First-principles data

Y4RuNi3 in I4/mmm, +0.75% biaxial strain in the (001) plane / DFT (r2SCAN) / cell volume per atom 19.4 Å³/atom
V2Cr4Al3C3 in C2/c / DFT (r2SCAN) (remark: metallic, and in good metals electrons carry most of the heat) / K/μ 1.19 / compressional wave velocity 8.03 km/s / vt 5.05 km/s / average sound velocity 5.56 km/s / TD 734 K / glass limit of κ_lat 2.0 W/m-K
CeIrSi in P2_13 / DFT (r2SCAN) / plasma energy 1.75 eV / r.m.s. Fermi speed 2.19 ×10⁵ m/s / ρ0 × λ 40.1 ×10⁻¹⁶ Ω m²
NdFe4Al8 in I4/mmm / DFT (r2SCAN) / Nd 5d contribution to N(EF) in states per eV per Nd atom 0.59 / Fe 3d contribution to N(EF) in states per eV per Fe atom 1.01 / Al 3p contribution to N(EF) in states per eV per Al atom 0.20
Sr2RhAs in P2_1/m / r2SCAN+rVV10 / interband part of Im ε(ω) at a photon energy of 0.5 eV 11 / interband part of Im ε(ω) at a photon energy of 0.75 eV 8.5 / interband part of Im ε(ω) at a photon energy of 1 eV 5.8 / interband part of Im ε(ω) at a photon energy of 1.25 eV 9.2 / interband part of Im ε(ω) at a photon energy of 1.5 eV 18 / interband part of Im ε(ω) at a photon energy of 2 eV 12
Cu2CdSnSe3S in Cm / r2SCAN with spin–orbit coupling (remark: The undoped crystal's own electrons and holes change the coefficient by 10 μV/K or more up to 10¹⁹ per cm³ at 300 K, up to 10²⁰ at 600 K and up to 10²⁰ at 900 K, and the second set's often at heavier doping and lower temperature too. Those values, of which some even have their sign reversed, hang on the gap, and on giving electrons and holes the same relaxation time. r2SCAN usually makes a gap too narrow. HSE06 gives these bands a gap of 0.71 eV) / conductivity-to-relaxation-time ratio (undoped, most conductive direction, 300 K) 0.36 ×10¹⁸ per Ω m s / conductivity-to-relaxation-time ratio (undoped, most conductive direction, 600 K) 1.4 ×10¹⁸ per Ω m s / conductivity-to-relaxation-time ratio (undoped, most conductive direction, 900 K) 3.0 ×10¹⁸ per Ω m s / undoped conductivity-to-relaxation-time ratio in the second most conductive principal direction at room temperature 0.30 ×10¹⁸ per Ω m s / undoped conductivity-to-relaxation-time ratio in the second most conductive principal direction at 600 K 1.2 ×10¹⁸ per Ω m s / undoped conductivity-to-relaxation-time ratio in the second most conductive principal direction at 900 K 2.6 ×10¹⁸ per Ω m s
In2Ge2ScGaSe6 in C2 / DFT (r2SCAN) / electronic DOS in a window of about ±0.4 eV centered on the Fermi energy 0.230 states/eV per atom
(1 1 0)-oriented In2AsBi surface in I-42d, 9.2 Å film / sX-LDA / surface electron affinity χ 4.09 eV